With HSE, we obtain for interstitial H in Sr3ScP3 [P21/c] a transition level above valence band (+1/-1) of 1.39 eV and a transition level below conduction band (+1/-1) of 0.96 eV.
Calculations on S on the N site in alpha-Si3N4 (multiplicity 6, Wyckoff letter c, fractional position 0.0, 0.69, 0.04) with DD-RSH-CAM yield a transition level above valence band (+1/-1) of 5.24 eV, a transition level below conduction band (+1/-1) of 2.06 eV, a transition level above valence band (-1/-2) of 5.68 eV, a transition level below conduction band (-1/-2) of 1.61 eV, a transition level above valence band (-2/-3) of 5.91 eV and a transition level below conduction band (-2/-3) of 1.39 eV.
Calculations on Br vacancy in RbTi2Br9 [P2/c] (site 4g at 0.29 0.4 0.45) with DD-RSH-CAM yield a transition level above valence band (+1/0) of 1.72 eV and a transition level below conduction band (+1/0) of 2.18 eV.
Calculations on P on Si's site in SnSiSe3 [P21/c] with r2SCAN+rVV10 with HSE06 band edges (remark: further charges may be stable) yield a transition level above valence band (+1/-1) of 0.91 eV and a transition level below conduction band (+1/-1) of 1.30 eV.
Calculations on S on the N site in BaSi6ON8 [Imm2] (multiplicity 4, Wyckoff letter c, fractional position 0.23, 0, 0.44) with HSE yield a transition level above valence band (+1/-1) of 4.41 eV and a transition level below conduction band (+1/-1) of 1.21 eV.
Calculations on Zn on the In site in magnesium indium aluminum telluride (MgInAlTe4) [I-4] with r2SCAN+rVV10 with HSE06 band edges (remark: further charges may be stable) yield a transition level above valence band (0/-1) of 0.57 eV and a transition level below conduction band (0/-1) of 1.61 eV.
With HSE, we obtain for a Ga antisite on the Ca site in calcium gallium oxide (CaGa2O4) [P21/c] (Wyckoff 4e, x = 0.46, y = 0.24, z = 0.15) (remark: further charges may be stable) a transition level above valence band (+1/-1) of 4.00 eV and a transition level below conduction band (+1/-1) of 0.89 eV.
Calculations on La on the Hf site neighboring W on the Hf site in ordered Hf0.5Zr0.5O2 [Pc] (ordered alloy) with PBE0 (remark: some electrons of La_Hf–W_Hf(-4) may be the host's own) yield a transition level above valence band (-2/-4) of 5.42 eV.
With HSE, we obtain for As on the Se site in TeSe5 [C2] (2b position, fractional coordinates 0, 0.95, 0.5) a transition level above valence band (+1/-1) of 0.51 eV and a transition level below conduction band (+1/-1) of 0.86 eV.
With r2SCAN with HSE06 band edges, we obtain for a vacant Sc site in copper scandium hafnium sulfide (CuScHfS4) [Imma] (remark: further charges may be stable) a transition level above valence band (+1/-3) of 0.26 eV and a transition level below conduction band (+1/-3) of 0.65 eV.
Calculations on P on the S site in rock-salt SrS [Fm-3m] with r2SCAN+rVV10 with HSE06 band edges yield a transition level above valence band (+3/+1) of 0.35 eV, a transition level below conduction band (+3/+1) of 3.10 eV, a transition level above valence band (+1/0) of 0.62 eV, a transition level below conduction band (+1/0) of 2.82 eV, a transition level above valence band (0/-1) of 1.62 eV and a transition level below conduction band (0/-1) of 1.83 eV.
With r2SCAN+rVV10 with HSE06 band edges, we obtain for a native Y interstitial in yttrium magnesium selenide (Y2MgSe4) [Fd-3m] (remark: further charges may be stable) a transition level above valence band (+3/+2) of 1.60 eV, a transition level below conduction band (+3/+2) of 0.57 eV, a transition level above valence band (+2/+1) of 2.07 eV, a transition level below conduction band (+2/+1) of 0.10 eV, a transition level above valence band (+1/0) of 2.13 eV and a transition level below conduction band (+1/0) of 0.04 eV.